{"compound": "A15 Zr₃Au", "method": "r2SCAN+SOC", "conventional cell volume (8 atoms) [Å³]": 166.5, "volume per atom [Å³]": 20.81}
{"compound": "AlSiS", "space_group": "C2/m", "method": "r2SCAN+rVV10", "volume of the conventional unit cell [Å³]": 257.2, "number of formula units Z": 4}
{"compound": "Sn₃C₂Ge", "space_group": "Cm", "method": "r2SCAN+SOC", "volume of the unit cell [Å³]": 235.4, "number of atoms in the cell": 12}
{"compound": "Ge2In2Te5", "space_group": "P-3m1", "method": "rVV10", "unit cell volume [Å³]": 277.2, "number of formula units Z": 1}